DFT results

GaAs, tellurium-vacancy pair (TeAs–VAs) by r2SCAN (remark: Te_As–v_As can rearrange into a lower defect) -> metastable (2+/1+) level relative to the valence band maximum 0.40 eV
β-Si₃N₄, boron-vacancy pair (BSi–VN) by HSE06 -> metastable (2+/1+) level relative to the valence band maximum 1.58 eV, metastable (2+/1+) level's depth below the conduction band minimum 4.20 eV, metastable (1+/0) level relative to the valence band maximum 0.74 eV, metastable (1+/0) level's depth below the conduction band minimum 5.04 eV, metastable (0/1-) level relative to the valence band maximum 4.84 eV, metastable (0/1-) level's depth below the conduction band minimum 0.93 eV